Calculated properties

Formula  Space group  System  Functional  Remark  Result
CuTa2O6  P-1  (100) surface, 7.3 Å film  HSEsol  not the ground state  surface ionization energy 7.5 eV
C2As2F12N2Te4  P2_1/c, #14  -  HSE06+D3(BJ)  doubtful  electron effective mass 3.00 electron masses
antiperovskite Er3InN  -  -  phonons alone in r2SCAN, at 300 K  -  mean free path of electrons at 300 K in r2SCAN 9.8 nm
NaH4F5  I4_1/a, #88  -  r2SCAN meta-GGA  -  calculated least direct gap 8.38 eV